LaY2Cu2 in P4/mbm
functional: r²SCAN
nearest-neighbour Cu–Cu distance: 2.61 Å
dNN(Y–Cu): 2.96 Å
dNN(La–Cu): 3.16 Å

Ti3Si4C7 in R3m
functional: SOGGA
mh* (harmonic average over directions): 0.774 mₑ

YSc2S2 in R-3m
functional: r²SCAN
Y 4d electron count per atom (filled states): 2.3
Sc 3d electron count per atom (filled states): 1.9
centre of gravity of the occupied Sc 3d states with respect to the Fermi energy: -1.78 eV
S 3p electron count per atom (filled states): 4.7
centre of gravity of the occupied S 3p states with respect to the Fermi energy: -5.40 eV

Pd2CuSn in Pmmm, at a pressure of 4 GPa
functional: r2SCAN+SOC
density of states within about 0.4 eV of the Fermi energy: 0.433 states/eV per atom
ΔH relative to P4/mmm: 28.62 meV atom⁻¹

Cu16Zn8Sn7MoS32 in I-4
functional: r²SCAN
remark: the magnetic order is undecided
net magnetic moment μ: 0.03 μ_B/atom

BaSrMg2F8 in I-4
functional: r²SCAN
K/μ: 4.44
P-wave velocity VP: 4.50 km s⁻¹
transverse sound velocity: 1.87 km s⁻¹
mean sound speed: 2.12 km s⁻¹
TD: 254 K
minimum lattice contribution to the thermal conductivity: 0.75 W m-1 K-1

Cu8SnS8 in P-4m2
functional: r²SCAN
DOS(EF) (with SOC): 0.65 per eV per atom

SrCaFeN2 in C2/m
functional: PBEsol+DMFT
largest long-lived d-shell local moment in the paramagnetic state: 3.091 μ_B
largest instantaneous d-shell magnetic moment: 3.261 μ_B

Sr4As2O in I4/mmm
functional: HSE06+SOC
undoped thermopower at 900 K with ∇T along a: -512 μV K⁻¹
intrinsic c-axis thermopower at 900 K: -442 μV K⁻¹

KNiPaTe3 in P2_1/m
functional: r2SCAN+rVV10
plasma frequency: 0.81 eV
root-mean-square Fermi velocity: 1.60 ×10⁵ m/s
ρλ: 165 ×10⁻¹⁶ Ω m²
smallest intraband plasma frequency: 0.31 eV
largest principal value of ωp: 1.29 eV
ρλ product along the best axis: 80.9 ×10⁻¹⁶ Ω m²

Hf6PtAl2 in P-62m, (0001) facet, Hf3Al2 termination above Hf3Pt and, on the other side, Hf3Pt termination above Hf3Al2
functional: r²SCAN
mean specific surface energy: 2.07 J m⁻²
isotropic part of the mean tensile surface stress: 2.0 N/m

Hf3LiAl2 in P4/mmm
functional: r²SCAN
E_f: -0.12 eV atom⁻¹